Computed values

According to DFT (PBEsol), CaCrO4 [I41/amd] has a cell volume V of 324.2 Å³ and a number of formula units Z of 4.
At the hybrid DFT (HSE06) level, CdLaSi [Cmcm] shows a cell volume V (12 atoms) of 300.0 Å³.
At the DFT (PBEsol) level, wurtzite GaAs shows a cell volume V (Z = 2) of 90.66 Å³.
At the DFT (PBEsol) level, Sc3NiCu2Al3 [P-62m] shows a cell volume V (9 atoms) of 143.7 Å³.
According to DFT (r2SCAN), Al<sub>2</sub>CuNi<sub>2</sub> [P3m1] has a cell volume V of 65.59 Å³ and a number of atoms in the cell of 5.
According to SevenNet-l3i5 (machine-learned potential), AlGaNiAg [P4mm] has a cell volume V (Z = 1) of 58.83 Å³ and a volume per atom of 14.71 Å³.
At the r2SCAN+rVV10 level, SrNiGeZn<sub>2</sub> [Cmcm] shows a cell volume V (20 atoms) of 369.5 Å³.
At the r2SCAN+rVV10 level, Tl2Cu3Pd2PtO8 [C2/c] shows a cell volume V of 840.3 Å³ and a number of formula units Z of 4.
According to mBEEF, RuCr<sub>3</sub>Ta<sub>4</sub>N<sub>4</sub> [I4mm] has a cell volume V of 265.1 Å³ and a number of formula units Z of 2.
According to r2SCAN+rVV10, HfNi4As4 [P21/m] has a cell volume V of 261.7 Å³ and a number of formula units Z of 2.
According to DFT (PBE), rocksalt GeTe has a cell volume V (Z = 4) of 215.8 Å³ and a volume per atom of 26.98 Å³.
According to hybrid DFT (HSE06), Li<sub>2</sub>SrO<sub>2</sub> [I4<sub>1</sub>/amd] has a cell volume V (Z = 4) of 272.7 Å³ and a volume per atom of 13.63 Å³.